Within SCAN, Ta2WCN2 (Amm2) (remark: doubtful: it includes the strain energy of another functional's geometry) is found to have a ΔE<sub>f</sub> of -0.87 eV atom⁻¹.

Within DFT-r2SCAN, AgGa<sub>3</sub>Al<sub>4</sub> (No. 44) is found to have a ΔE<sub>f</sub> of 0.12 eV atom⁻¹.